Computed values

Pb2TeSe [P4/mmm] / GFN1-xTB (tight binding) / unit cell volume (4 atoms): 112.9 Å³